With r2SCAN meta-GGA, we obtain for PtNi3LaB (P6/mmm, #191) a wavelength (dip in reflectance) of 700 nm and a reflectance (dip in reflectance) of 53 %.
Calculations on SmTe2 (P4/nmm, #129) with r2SCAN+rVV10 yield a wavelength (dip in reflectance) of 570 nm and a reflectance (dip in reflectance) of 25 %.
Calculations on Ga3CuTi2 (Cm, #8) with r2SCAN meta-GGA yield a wavelength (dip in reflectance) of 530 nm and a reflectance (dip in reflectance) of 42 %.
With r2SCAN meta-GGA, we obtain for Ca2Au3As (Fmmm) a wavelength (dip in reflectance) of 410 nm and a reflectance (dip in reflectance) of 36 %.
Calculations on IrNiFe6 (P4/mmm, #123) with r2SCAN meta-GGA yield a wavelength (dip in reflectance) of 440 nm and a reflectance (dip in reflectance) of 50 %.
Calculations on ZnPdLaCa (F-43m, #216) with r2SCAN meta-GGA yield a wavelength (dip in reflectance) of 690 nm and a reflectance (dip in reflectance) of 33 %.
Calculations on ZnCdY (P-62m, #189) with r2SCAN meta-GGA yield a wavelength (dip in reflectance) of 400 nm and a reflectance (dip in reflectance) of 42 %.
With r2SCAN meta-GGA, we obtain for Ni2YbGe2 (I4/mmm, #139) a wavelength (dip in reflectance) of 490 nm and a reflectance (dip in reflectance) of 35 %.
Calculations on zinc-blende BiIn with r2SCAN+rVV10 yield a wavelength (dip in reflectance) of 480 nm and a reflectance (dip in reflectance) of 36 %.
With r2SCAN meta-GGA, we obtain for Zn4Cu (Cm, #8) a wavelength (dip in reflectance) of 520 nm and a reflectance (dip in reflectance) of 59 %.
Calculations on GaPt4Sr2Ge3 (P-4m2, #115) with r2SCAN meta-GGA yield a wavelength (dip in reflectance) of 670 nm and a reflectance (dip in reflectance) of 61 %.
With r2SCAN meta-GGA, we obtain for AlSc3B4 (Pmmm, #47) a wavelength (dip in reflectance) of 580 nm and a reflectance (dip in reflectance) of 41 %.
Calculations on inverse Heusler NiMn2Ge with r2SCAN meta-GGA yield a wavelength (dip in reflectance) of 510 nm and a reflectance (dip in reflectance) of 43 %.
Calculations on La2Ni4GeP3 (P-4m2) with r2SCAN meta-GGA yield a wavelength (dip in reflectance) of 720 nm and a reflectance (dip in reflectance) of 43 %.
Calculations on AlIn2Au4Sr2 (I4/mmm, #139) with r2SCAN meta-GGA yield a wavelength (dip in reflectance) of 460 nm and a reflectance (dip in reflectance) of 58 %.
With r2SCAN meta-GGA, we obtain for Rh5HfSi (P4/mmm, #123) a wavelength (dip in reflectance) of 550 nm and a reflectance (dip in reflectance) of 49 %.